According to r2SCAN+rVV10, PdZr2Te4 (C2/m) has a states at the Fermi level of 0.27 per eV per atom.
According to r2SCAN+rVV10, EuLu2Te4 (P2/m) has a states at the Fermi level of 0.12 per eV per atom.